DFT results

compound; symmetry; method; remark; result
La2YScGa4; P4/mmm, tetragonal; r²SCAN; -; cell volume (Z = 1) 188.9 Å³
NaBa2VO5; Pnma, orthorhombic; r²SCAN; -; "volume of the unit cell 589.7 Å³; number of formula units Z 4"
MgGeAs2; I-42d, tetragonal; r²SCAN; -; "unit cell volume (16 atoms) 394.2 Å³; volume per atom 24.64 Å³"
Li3BrICl; Cc, monoclinic; PET-OMat-S+D3(BJ) (machine-learned potential); -; conventional cell volume (24 atoms) 585.9 Å³
BaSr2MgSn2O8; P-3m1, trigonal; PBE; -; "unit cell volume (14 atoms) 222.2 Å³; volume per atom 15.87 Å³"
Al2SnTe; I-42d, tetragonal; HSEsol; -; unit cell volume (16 atoms) 473.6 Å³
K3Fe4Ni2As6; C2/m, monoclinic; r²SCAN; -; "unit-cell volume 622.2 Å³; number of formula units Z 2"
NbMn4Cd; F-43m, cubic; MS-B86bl; doubtful; "conventional cell volume (Z = 4) 316.0 Å³; volume per atom 13.17 Å³"
PtCuGaAs; P3m1; MACE-MPA-0 (machine-learned potential); -; "unit cell volume 67.85 Å³; number of formula units Z 1; volume per atom 16.96 Å³"
Ba2HfSe4; I4/mmm; PBEsol; -; "conventional cell volume (Z = 2) 424.3 Å³; volume per atom 30.31 Å³"
Fe2Ga; Pnma, orthorhombic; r²SCAN; -; volume of the conventional unit cell (12 atoms) 149.3 Å³
CaCu2S2; P-3m1, trigonal; PBEsol; -; "cell volume V 82.56 Å³; number of formula units Z 1; volume per atom 16.51 Å³"
Pd2B; P63/mmc, hexagonal; HSE06; -; "unit cell volume (6 atoms) 74.10 Å³; volume per atom 12.35 Å³"
Ge2Sc2Te5; Cm, monoclinic; PET-OMat-S (machine-learned potential); -; unit cell volume (18 atoms) 531.6 Å³
Ca2ZnWO6; I4/m; HSE06; -; unit cell volume (Z = 2) 235.1 Å³
Ca4BeSi2N6; Fddd, orthorhombic; r²SCAN; -; "volume of the unit cell (Z = 8) 1343 Å³; volume per atom 12.91 Å³"
IrNi12Ga3; P4/mmm, tetragonal; PBEsol; -; "unit cell volume 177.3 Å³; number of formula units Z 1"
Ti4HF7; P-43m, cubic; SevenNet-0 (machine-learned potential); -; unit-cell volume (Z = 1) 129.3 Å³
ThRhAs; P-43m, cubic; MS2; -; "cell volume V 263.1 Å³; number of atoms in the cell 12; volume per atom 21.93 Å³"
Ca3YIn4; P4/mmm, tetragonal; r²SCAN; -; "volume of the unit cell 222.5 Å³; number of atoms in the cell 8"
CuFe(PO4)2; P1, triclinic; r2SCAN+U; -; cell volume V (36 atoms) 423.7 Å³
AuO2; Fd-3m; PET-OMat-S (machine-learned potential); -; "volume of the conventional unit cell 812.3 Å³; number of atoms in the cell 48"
AlAs; -; GFN1-xTB (tight binding); -; "volume of the unit cell 173.5 Å³; number of formula units Z 4"
Zr2PbN; P63/mmc, hexagonal; r2SCAN+rVV10; -; "unit cell volume 141.8 Å³; number of formula units Z 2; volume per atom 17.72 Å³"
CuSc2AlO5; P3m1, trigonal; rev-vdW-DF2; -; "unit cell volume 105.3 Å³; number of atoms in the cell 9"
C; Fd-3m, cubic; PBEsol; -; "unit cell volume 44.85 Å³; number of atoms in the cell 8"
BaSrCuScO3Se; P4/nmm, tetragonal; HSE06+D3; -; unit cell volume (16 atoms) 258.6 Å³
Hg2Au3Sc3S8; R-3m, rhombohedral; r2SCAN+rVV10; -; "volume of the conventional unit cell (hexagonal axes) 1121 Å³; number of atoms in the cell 48; volume per atom 23.36 Å³"
Ga4TeSe2S; P2/m; PBE+D3(BJ); -; "unit-cell volume 404.0 Å³; number of formula units Z 2"
VO(AsO4); Pnma, orthorhombic; r²SCAN; -; "unit-cell volume (Z = 4) 362.9 Å³; volume per atom 12.96 Å³"
fluorite-type SrF2; -; SevenNet-0 (machine-learned potential); -; "conventional cell volume 201.8 Å³; number of formula units Z 4"
C12H8B2I2; C2/m, monoclinic; r2SCAN+rVV10; -; unit-cell volume (Z = 2) 595.2 Å³